{"compound": "Mg3S2Se", "space_group": "Cm, #8", "method": "DFT-r2SCAN", "conventional cell volume (Z = 4) [Å³]": 569.4, "volume per atom [Å³]": 23.73}
{"compound": "CaSrIBr3", "space_group": "P21, #4", "method": "r2SCAN+rVV10", "conventional cell volume [Å³]": 389.8, "number of atoms in the cell": 12, "volume per atom [Å³]": 32.48}
{"compound": "chalcopyrite copper gallium sulfide", "method": "DFT-PBE", "conventional cell volume [Å³]": 306.7, "number of formula units Z": 4, "volume per atom [Å³]": 19.17}
{"compound": "tetragonal barium peroxide", "space_group": "I4/mmm, #139", "method": "PET-OMat-S (machine-learned potential)", "conventional cell volume [Å³]": 103.6, "number of atoms in the cell": 6}
{"compound": "ZnPd6Zr", "space_group": "P4/mmm, #123", "method": "DFT-r2SCAN", "conventional cell volume [Å³]": 122.6, "number of formula units Z": 1}
{"compound": "PdCu3Cl8", "space_group": "C2/m, #12", "method": "r2SCAN+rVV10", "conventional cell volume (24 atoms) [Å³]": 527.0}
{"compound": "ZnK2Cs2P2", "space_group": "R-3m, #166", "method": "DFT-PBEsol", "conventional cell volume (hexagonal axes) [Å³]": 780.4, "number of atoms in the cell": 21}
{"compound": "Bi2CuLu", "space_group": "P4/nmm, #129", "method": "DFT-r2SCAN", "conventional cell volume [Å³]": 191.0, "number of formula units Z": 2}
{"compound": "AlZnPdLu", "space_group": "F-43m, #216", "method": "PW91", "conventional cell volume (Z = 4) [Å³]": 278.0}
{"compound": "Ti16Sc9N30", "space_group": "C2/m, #12", "method": "DFT-r2SCAN", "conventional cell volume [Å³]": 1201, "number of formula units Z": 2}
{"compound": "In3AlP3Sb", "space_group": "Pmm2", "method": "optB88-vdW", "conventional cell volume (8 atoms) [Å³]": 221.2}
{"compound": "ScHfS3", "space_group": "P-6c2", "method": "DFT-r2SCAN", "conventional cell volume (10 atoms) [Å³]": 214.4}
{"compound": "AlKS2", "space_group": "P-4m2, #115", "method": "GAM", "conventional cell volume (Z = 1) [Å³]": 105.7}
{"compound": "rocksalt calcium oxide", "space_group": "Fm-3m, #225", "method": "DFT-r2SCAN", "conventional cell volume (8 atoms) [Å³]": 111.2}
{"compound": "Ni5O8", "space_group": "F-43m, #216", "method": "r2SCAN+rVV10", "remark": "doubtful", "conventional cell volume [Å³]": 506.1, "number of formula units Z": 4, "volume per atom [Å³]": 9.733}
{"compound": "FeYN2", "space_group": "C2/m, #12", "method": "DFT-r2SCAN", "conventional cell volume (16 atoms) [Å³]": 194.2}
{"compound": "NiSbAs", "space_group": "Pmn21, #31", "method": "DFT (LDA)", "conventional cell volume [Å³]": 107.0, "number of formula units Z": 2, "volume per atom [Å³]": 17.83}
{"compound": "lithium zinc silicate (Li2ZnSiO4)", "space_group": "P-42m, #111", "method": "DFT-r2SCAN", "conventional cell volume (Z = 1) [Å³]": 80.48}
{"compound": "ErDySm2N4", "space_group": "P2/m, #10", "method": "DFT-r2SCAN", "conventional cell volume (Z = 1) [Å³]": 121.6}
{"compound": "AlSc3N4", "space_group": "Cmmm, #65", "method": "DFT-PBEsol", "conventional cell volume [Å³]": 168.5, "number of atoms in the cell": 16}
{"compound": "TiHf2ScN5", "space_group": "Cm, #8", "method": "r2SCAN+rVV10", "conventional cell volume [Å³]": 225.9, "number of atoms in the cell": 18, "volume per atom [Å³]": 12.55}
{"compound": "Ba2TiSnS6", "space_group": "R-3", "method": "DFT-HSE06", "conventional cell volume (hexagonal axes) [Å³]": 707.0, "number of formula units Z": 3, "volume per atom [Å³]": 23.57}
{"compound": "PtKRbTe2", "space_group": "Imm2, #44", "method": "HISS", "conventional cell volume (10 atoms) [Å³]": 341.0}
{"compound": "Mo13Nb3", "space_group": "Amm2, #38", "method": "DFT-HSE06", "conventional cell volume (Z = 2) [Å³]": 505.2}